Simulation summary

(111) L21 SnFeRu2 surface, terminated by half a plane of Fe over Ru by r2SCAN => local magnetic moment of the topmost Fe atoms 3.30 Bohr magnetons, local magnetic moment of the topmost Ru atoms 1.00 Bohr magnetons